When triclinic BaSr3Bi4O12 (P1) is calculated with r2SCAN + SOC (remark: The undoped crystal's own electrons and holes change the coefficient by 10 μV/K or more up to 10¹⁸ per cm³ at 600 K and up to 10¹⁹ at 900 K, and the second set's often at heavier doping and lower temperature too. Those values, of which some even have their sign reversed, hang on the gap, and on giving electrons and holes the same relaxation time. r2SCAN usually makes a gap too narrow. HSE06 gives these bands a gap of 0.96 eV), the S (undoped, highest-σ direction, 300 K) is -176 uV/K, the S (undoped, highest-σ direction, 600 K) is -151 uV/K, the S (undoped, highest-σ direction, 900 K) is -138 uV/K, the zero-doping Seebeck coefficient at 300 K in the second most conductive principal direction is -382 uV/K, the zero-doping Seebeck coefficient at 600 K in the second most conductive principal direction is -118 uV/K and the zero-doping Seebeck coefficient at 900 K in the second most conductive principal direction is -88 uV/K.
We ran r2SCAN + SOC on tetragonal Ca4AsPO (I4mm) and found that its thermoelectric power of the undoped crystal at 900 K is -412 uV/K.
We ran HSE06 + SOC on monoclinic ScNbS4 (C2/m) and found that its S (undoped, highest-σ direction, 300 K) is -567 uV/K, its S (undoped, highest-σ direction, 600 K) is -332 uV/K, its S (undoped, highest-σ direction, 900 K) is -248 uV/K, its zero-doping Seebeck coefficient at 300 K in the second most conductive principal direction is 427 uV/K, its zero-doping Seebeck coefficient at 600 K in the second most conductive principal direction is 297 uV/K and its zero-doping Seebeck coefficient at 900 K in the second most conductive principal direction is 254 uV/K.
We ran r2SCAN + SOC on monoclinic Ba5SrTe6 (C2/m) and found that its thermoelectric power of the undoped crystal at 900 K is -298 uV/K.
When bismuthinite (Bi2S3) (Pnma) is calculated with r2SCAN + SOC (remark: The undoped crystal's own electrons and holes change the coefficient by 10 μV/K or more up to 10¹⁸ per cm³ at 900 K, and the second set's often at heavier doping and lower temperature too. Those values hang on the gap, and on giving electrons and holes the same relaxation time. r2SCAN usually makes a gap too narrow), the thermoelectric power of the undoped crystal at 600 K is -419 uV/K and the thermoelectric power of the undoped crystal at 900 K is -313 uV/K.
We ran r2SCAN + SOC on Cu2MgRh4S8 (R-3m) (remark: The undoped crystal's own electrons and holes change the coefficient by 10 μV/K or more up to 10¹⁸ per cm³ at 300 K, up to 10²⁰ at 600 K and up to 10²¹ at 900 K, and the second set's often at heavier doping and lower temperature too. Those values, of which some even have their sign reversed, hang on the gap, and on giving electrons and holes the same relaxation time. r2SCAN usually makes a gap too narrow. HSE06 gives these bands a gap of 0.98 eV) and found that its Seebeck tensor component Saa at 300 K without doping is -213 uV/K, its Seebeck tensor component Saa at 600 K without doping is -160 uV/K, its Seebeck tensor component Saa at 900 K without doping is -138 uV/K, its undoped c-axis Seebeck coefficient at 300 K is -554 uV/K, its undoped c-axis Seebeck coefficient at 600 K is -316 uV/K and its undoped c-axis Seebeck coefficient at 900 K is -240 uV/K.
When trigonal BaMg2P2 (P-3m1) is calculated with HSE06 + SOC, the thermoelectric power of the undoped crystal at 900 K is -304 uV/K.
When monoclinic AgAsO3 (C2/m) is calculated with r2SCAN + SOC (remark: The undoped crystal's own electrons and holes change the coefficient by 10 μV/K or more up to 10¹⁹ per cm³ at 900 K, and the second set's often at heavier doping and lower temperature too. Those values, of which some even have their sign reversed, hang on the gap, and on giving electrons and holes the same relaxation time. r2SCAN usually makes a gap too narrow. HSE06 gives these bands a gap of 1.97 eV), the S (undoped, highest-σ direction, 600 K) is -140 uV/K, the S (undoped, highest-σ direction, 900 K) is -138 uV/K, the zero-doping Seebeck coefficient at 600 K in the second most conductive principal direction is -586 uV/K, the zero-doping Seebeck coefficient at 900 K in the second most conductive principal direction is -404 uV/K, the zero-doping Seebeck coefficient at 600 K in the third most conductive principal direction is -717 uV/K and the zero-doping Seebeck coefficient at 900 K in the third most conductive principal direction is -493 uV/K.